{"compound": "Y2Sc3Ni2", "space_group": "C2/m", "method": "r²SCAN", "EFG tensor eigenvalue Vzz for Y [×10²¹ V/m²]": -5.36, "(Vxx − Vyy)/Vzz at the Y site": 0.08, "EFG tensor eigenvalue Vzz for Ni [×10²¹ V/m²]": 4.86, "(Vxx − Vyy)/Vzz at the Ni site": 0.80, "unsigned quadrupole coupling constant (QCC) of Ni [MHz]": 19.0, "highest Ni NQR frequency [MHz]": 10.5}
{"compound": "Mn5Si3-type Zr5Si3", "space_group": "P63/mcm", "system": "molybdenum-on-zirconium substitution (8-fold site), substituted fraction x = 1/20", "method": "MS-PBEl", "density of states N(E) averaged over approximately EF ± 0.4 eV [states/eV per atom]": 0.516}
{"compound": "Cu2O", "space_group": "Pn-3m", "system": "at 4 GPa", "method": "GGA-PBEsol", "minimum optical phonon frequency ω_min at the Γ point (imaginary modes negative) [cm⁻¹]": 64.51}
{"compound": "KBePO4", "space_group": "Pna21", "system": "at 300 K", "method": "r²SCAN", "90% quantile of the κL-weighted phonon frequency distribution [cm⁻¹]": 554}
{"compound": "(NH4)3Zr2(SO4)F9·2H2O", "space_group": "C2/m", "method": "r2SCAN+rVV10 shifted to the HSE06 gap", "long-wavelength refractive index": 1.55, "high-frequency dielectric constant ε∞": 2.39, "optical constant n at 589 nm": 1.56, "optical birefringence (λ → ∞)": 0.024, "refractive-index anisotropy at 589 nm": 0.025, "Vd": 80}
{"compound": "Li2Al2Se3S", "space_group": "C2", "system": "(30-1) slab", "method": "r²SCAN", "E_surf [J m⁻²]": 0.62}
{"compound": "AcIBrF", "space_group": "R3m", "method": "r2SCAN + SOC", "energy separation between the VBM and the split-off band [eV]": 0.98, "spin splitting ΔEVB [meV]": 0.00, "spin splitting ΔCB [meV]": 0.00}
{"compound": "NbNiSn", "space_group": "F-43m", "system": "at p = 4.5 GPa", "method": "MACE-MPA-0 (machine-learned potential)", "minimum optical phonon frequency ω_min at the Γ point (imaginary modes negative) [cm⁻¹]": 207.2}
{"compound": "SrMg2Si2", "space_group": "I4/mmm", "method": "r²SCAN", "imaginary part of the interband dielectric function at 0.5 eV": 5.6, "imaginary part of the interband dielectric function at 0.75 eV": 5.0, "imaginary part of the interband dielectric function at 1 eV": 5.9, "imaginary part of the interband dielectric function at 1.25 eV": 6.5, "imaginary part of the interband dielectric function at 1.5 eV": 13, "imaginary part of the interband dielectric function at 2 eV": 17}
{"compound": "VTaCB", "space_group": "P-6m2", "method": "HSE", "density of states N(E) averaged over approximately EF ± 0.2 eV [states/eV per atom]": 0.257, "Fermi-surface average of vF [10⁵ m/s]": 5.556}
{"compound": "PtSc2S4", "space_group": "P-1", "method": "r2SCAN+rVV10", "calculated direct band gap [eV]": 0.70}
{"compound": "Co14RhIr", "space_group": "P4/mmm", "method": "r²SCAN", "formation energy per atom [eV per atom]": 0.01}
{"compound": "Fr2RbAsF6", "space_group": "Fm-3m", "method": "r²SCAN", "EFG tensor eigenvalue Vzz for Fr [×10²¹ V/m²]": 0.00, "EFG tensor eigenvalue Vzz for Rb [×10²¹ V/m²]": 0.00, "EFG tensor eigenvalue Vzz for As [×10²¹ V/m²]": 0.00, "EFG tensor eigenvalue Vzz for F [×10²¹ V/m²]": 6.85, "(Vxx − Vyy)/Vzz at the F site": 0.00}
{"compound": "YbPdPb", "space_group": "P-62m", "system": "(10-10) slab, outermost layer Pb, subsurface Pd", "method": "r²SCAN", "work function φ [eV]": 4.22}
{"compound": "Zr4NiAu", "space_group": "P4/mcc", "method": "r²SCAN", "density of states at the Fermi energy including spin-orbit interaction [per eV per atom]": 0.93}
{"compound": "film of SiO2(100) (I-42d) on GaSb(110) (F-43m)", "method": "r2SCAN+rVV10 with HSE06 band edges", "valence band step from GaSb to SiO2 [eV]": -4.46, "conduction band step from GaSb to SiO2 [eV]": 2.76}
{"compound": "RhPt2Zn3", "space_group": "P4/mmm", "method": "r²SCAN", "shear modulus [GPa]": 49.0, "elastic modulus [GPa]": 136, "negative ratio of transverse to axial strain": 0.39, "ρ_calc [g/cm^3]": 13.8, "bulk modulus (K) [GPa]": 199, "universal anisotropy index A^U": 8.7}
{"compound": "MgTiPd6", "space_group": "P4/mmm", "method": "r²SCAN", "average QTAIM atomic volume of Mg [Å³]": 5.5, "average QTAIM atomic volume of Ti [Å³]": 9.5, "average QTAIM atomic volume of Pd [Å³]": 17.5}
{"compound": "Cs2PbHgO4", "space_group": "C2", "method": "r²SCAN", "ΔE_hull [meV atom⁻¹]": 36, "cohesive energy [eV per atom]": 3.08, "ρ_calc [g/cm^3]": 6.97, "formation energy E_f calculated with spin–orbit coupling (SOC) [eV per atom]": -1.059}
{"compound": "CuAlTeSe", "space_group": "Cc", "method": "r2SCAN+rVV10", "atomic volume [A^3/atom]": 24.1}
{"compound": "BaH2I", "space_group": "Amm2", "method": "HSE", "calculated direct band gap [eV]": 4.10, "calculated band-gap energy (incl. SOC) [eV]": 3.96, "calculated lowest direct energy gap with spin–orbit effects [eV]": 3.99}
{"compound": "Sc4CoIr2", "space_group": "R-3m", "method": "r2SCAN + SOC", "orbital magnetic moment of cobalt with spins along the a axis [μ_B]": 0.057, "orbital magnetic moment of iridium with spins along the a axis [μ_B]": 0.007, "Co orbital magnetic moment (spin quantization axis along [241]) [μ_B]": 0.052, "Ir orbital magnetic moment (spin quantization axis along [241]) [μ_B]": 0.006}
{"compound": "NaVI4", "space_group": "P-1", "method": "r2SCAN+U+rVV10", "in-plane effective mass of holes [m_0]": 0.88, "density-of-states mass md* for holes [m_0]": 2.0, "effective density of states at the valence band edge at 300 K [cm^-3]": 7.1e+19, "energy separation to the next valence band of the same spin [eV]": 0.07, "absolute VBM↑–VBM↓ separation [eV]": 0.08}
{"compound": "RbLaO2", "space_group": "R-3m", "system": "neutral Rb vacancy, Rb-rich", "method": "r²SCAN", "defect formation energy [eV]": 3.33}
{"compound": "cubic hafnium tungstate", "method": "r²SCAN", "Raman shift Δν̃ of the most intense peak [cm⁻¹]": 1042, "Raman peak area percent (strongest line)": 22, "Raman scattering efficiency of the most intense mode [×10⁻⁹ per cm per sr]": 180, "spectrally integrated Raman efficiency (all bands) [×10⁻⁹ per cm per sr]": 820, "orientationally averaged clamped-ion permittivity": 3.31}
{"compound": "La3Ga3Ge", "space_group": "Imm2", "system": "neutral antisite gallium on the germanium sublattice, 35-atom supercell, elemental reference states", "method": "BEEF-vdW", "remark": "doubtful: it includes the strain energy of another functional's geometry", "defect formation energy [eV]": 0.33}
{"compound": "Ca7Ta16TeO48", "space_group": "Cm", "method": "r²SCAN", "formation energy per atom [eV per atom]": -3.11}
{"compound": "Ag2FeNpO6", "space_group": "C2/m", "method": "r2SCAN+U", "atomic volume [A^3/atom]": 12.3}
{"compound": "NaBiMn2Cl8", "space_group": "P2/m", "method": "r2SCAN+U+rVV10", "electron effective mass m* [m_0]": 0.81}
{"compound": "Sc2Os3Si", "space_group": "P63/mmc", "method": "r²SCAN", "atomic volume [A^3/atom]": 16.0}
{"compound": "Pd6AuIn", "space_group": "C2/m", "method": "r²SCAN", "Pd 4d projected DOS at the Fermi level (states/eV per Pd atom)": 0.66, "Au 5d projected DOS at the Fermi level (states/eV per Au atom)": 0.15, "In 5s projected DOS at the Fermi level (states/eV per In atom)": 0.066, "In 5p projected DOS at the Fermi level (states/eV per In atom)": 0.27}
{"compound": "WO(P2O7)", "space_group": "C2/m", "system": "tantalum-on-tungsten substitution", "method": "DD-RSH-CAM", "remark": "further charges may be stable", "acceptor ionization energy (0/-1) [eV]": 2.74, "(0/-1) thermodynamic transition level below the conduction band edge [eV]": 2.65}